With r2SCAN, we obtain for Nb$_2$Al in I4/mmm, tetragonal a root-mean-square Fermi speed ⟨v_F²⟩^(1/2) of 4.24 10⁵ m/s and a maximum-to-minimum plasma frequency ratio of 1.23.

Calculations on Lu$_2$Ni$_2$Al in Immm, orthorhombic with r2SCAN yield a root-mean-square Fermi speed ⟨v_F²⟩^(1/2) of 4.89 10⁵ m/s.